monoclinic YKRb2F6 by DFT (r2SCAN) → V/N 19.7 Å³/atom
SnCu2Te2 (C2/c) by r2SCAN+rVV10 → V/N 26.0 Å³/atom
SnAg6Te4 (Fmm2) by r2SCAN+rVV10 → average on-site force constant of Ag 41 N/m, average on-site force constant of Sn 50 N/m, average on-site force constant of Te 74 N/m
Ag3Gd2CsSe5 (Cmcm) by r2SCAN+rVV10 and PBEsol → position of the strongest infrared absorption band 136 cm-1, IIR of the strongest band 440 km/mol, summed IR intensity ΣI_IR 1859 km/mol, highest longitudinal-optic (LO) polar mode frequency 189 cm-1
Mg2SeO3F2 (Pnma), Cl replacing O (ClO), Wyckoff 4c, x = 0.16, y = 0.25, z = 0.1 by hybrid DFT (HSE06) → trap level Et − Ev (+/0) 3.06 eV, trap depth Ec − Et (+/0) 3.75 eV, trap level Et − Ev (0/-) 4.32 eV, trap depth Ec − Et (0/-) 2.48 eV
NbBaO2N (P4/mmm) by DFT (r2SCAN) → calculated minimum direct band gap 0.24 eV
PtNaCsP2 (Cmcm) by r2SCAN+rVV10 → Vzz(Cs) -7.43 ×10²¹ V/m², Cs quadrupolar asymmetry parameter ηQ 0.51, size of the Cs NMR quadrupolar coupling CQ 0.616 MHz, highest nuclear quadrupole resonance frequency of cesium 0.128 MHz, Vzz(Na) -0.90 ×10²¹ V/m², Na quadrupolar asymmetry parameter ηQ 0.15
Pb2Nb2O3(SeO3)4 (C2/c), on the r2SCAN structure by DD-RSH-CAM with spin-orbit coupling → calculated energy band gap 4.90 eV; vs observed: Pb2Nb2O3(SeO3)4 (monoclinic): band gap = 3.15 eV
Mg2La (P6/mmm) by DFT (r2SCAN) → 5d-projected local density of states at the Fermi level per eV per lanthanum atom 1.43, 4f-projected local density of states at the Fermi level per eV per lanthanum atom 0.15
BaIn2Te2S2 (Cccm), (010) surface, ending in half a plane of Ba over S by r2SCAN+rVV10 → directionally averaged tensile surface stress -0.2 N/m
C15 Ru2Np by DFT (r2SCAN) → mean Np Bader volume 19.0 Å^3, mean Ru Bader volume 16.9 Å^3
ZrPb2F8 (Pnma) by hybrid DFT (HSE06) → high-frequency dielectric constant ε∞ 2.96, refractive index 1.72, n_max − n_min 0.028, reflectance R (hν < Eg) 0.070, electronic polarisability 14.4 Å³ per formula unit
Ni3Ti (P6_3/mmc) by DFT-PBEsol → density of states N(E) averaged over approximately EF ± 0.2 eV 0.323 states/eV per atom
BiAgO3(10-11) surface (R-3), terminated by a half-occupied layer of Ag over O by DFT (r2SCAN) → workfunction 6.40 eV
Si0.88Mg0.12O0.595N0.857 glass by r2SCAN+rVV10 (remark: a learned potential made the glass) → Cahill–Pohl κ_min at 300 K 1.5 W/(m K), high-temperature minimum thermal conductivity (Cahill model) 2.0 W/(m K), longitudinal elastic wave speed 8.78 km s⁻¹, shear sound velocity 4.97 km s⁻¹
Ba2Mg3Ga (R-3m) by DFT (r2SCAN) → modulus of rigidity (G) 15.9 GPa, elastic modulus 39.8 GPa, Poisson ratio 0.25, crystallographic density Dx 3.72 g/cm^3, bulk modulus under hydrostatic loading 26.4 GPa, universal anisotropy 0.04
GaMg2CuS4(1 0 1) surface (I-42m), terminated by a half-occupied layer of Cu over S, from the bulk band edges by DFT (r2SCAN) → VBM depth below vacuum 5.46 eV
Sn2K2Se5S (P1) by DFT (r2SCAN) → ε(0) 11.3
Pt5Cu (Amm2) by hybrid DFT (HSE06) (remark: doubtful: it includes the strain energy of another functional's geometry) → ΔE (vs. Cmmm phase) 94.87 meV/atom
Ru5V4Li (P4/mmm) by DFT (r2SCAN) → V 3d orbital occupancy per atom 3.8, occupied V 3d band center relative to the Fermi level -2.87 eV, Ru 4d orbital occupancy per atom 7.3, occupied Ru 4d band center relative to the Fermi level -3.22 eV
Al2MnCoBa2F14 (C2/c) by r2SCAN+U shifted to the HSE06 gap → refractive index extrapolated to infinite wavelength 1.50, high-frequency dielectric constant ε∞ 2.25, n(589 nm) 1.51, long-wavelength refractive-index anisotropy 0.006, birefringence value (Δn) at λ = 589 nm 0.007, V-number 98
zinc-blende CdTe (F-43m), As on Te's site next to As on Te's site by DFT (r2SCAN) (remark: the host may rearrange around As_Te–As_Te(0); a lower state of As_Te–As_Te(-1) may be missing) → metastable trap level Et − Ev (0/-) 0.12 eV
Ta2ScC3 (Immm) by DFT (r2SCAN) → average Bader charge of Sc 1.71 e, average Bader charge of Ta 2.07 e, average Bader charge of C -1.95 e
CoPt5Cu4 (P4/mmm) by DFT (r2SCAN) → Co magnetic moment 2.26 Bohr magnetons
NaMg4SbBi2 (P4/mmm) by DFT-PBEsol → lowest Γ-point phonon frequency excluding acoustic modes (imaginary reported as negative) 28.90 cm-1
PdAgAs2O7 (C2) by DFT (r2SCAN) → As 4p orbital occupancy per atom 1.2, mean energy of the filled arsenic 4p states measured from the valence band edge -6.21 eV, O 2p orbital occupancy per atom 4.9, mean energy of the filled oxygen 2p states measured from the valence band edge -4.10 eV
IrNi2Co (Pmm2) by DFT (r2SCAN) → reflectivity for light of wavelength 450 nm 67 %, reflectivity for light of wavelength 550 nm 70 %, reflectivity for light of wavelength 633 nm 69 %, reflectivity for light of wavelength 650 nm 69 %
titanite-type CaSi2O5 (C2/c) by GLLB-SC (remark: doubtful) → hole effective mass mh* harmonically averaged over directions 2.984 m_0
Ba2AgSbO6 (I4/m), at 300 K by DFT (r2SCAN) → phonon thermal conductivity in the a direction inside one 100 nm grain 2.1 W/(m K), b-axis lattice thermal conductivity of a single 100 nm grain 2.1 W/(m K), intragrain lattice thermal conductivity along c for a grain size of 100 nm 0.97 W/(m K)
MnSrP2O7 (P2_1/c), at 600 kelvin by r2SCAN+U → median MFP of heat-carrying phonons 8.8 nm, median group speed of heat-conducting phonon modes 2.7 km s⁻¹, τ_median of heat-conducting phonons 3.3 ps
ZrNi2Sn (P63/mmc) by DFT (LDA) (remark: doubtful: it includes the strain energy of another functional's geometry) → formation energy per atom -0.50 eV/atom
hexagonal BiPO4 (P3_121) by hybrid DFT (HSE06) → calculated minimum direct band gap 5.87 eV